r2SCAN with HSE06 band edges run on V3Si on 3C-SiC(110) (remark: this method failed its lab check) finished: barrier height ΦBn = 0.61 eV, barrier height ΦBp = 1.61 eV
r2SCAN+rVV10 shifted to the HSE06 gap run on K8As2Se [Immm, no. 71] finished: refractive index for 589 nm light polarised parallel to the a-axis = 2.54, refractive index for 589 nm light polarised parallel to the b-axis = 2.48, RI at 589 nm (along c) = 2.81